Computed values

formula  space group  theory  calculated QP gap E_g (G₀W₀, no e–h interaction) [eV]
InAl2N3 (indium aluminum nitride)  Cmc21  G0W0 from r²SCAN, before the exciton  3.91
Na2 Nb1 O6 Sb1  R3  G0W0 from r²SCAN, before the exciton  5.22
ZnTc2O8 (zinc pertechnetate)  P-3  G0W0 from r²SCAN, before the exciton  5.42
BaSiO3 (barium metasilicate)  P-1  G0W0 from r²SCAN, before the exciton  7.15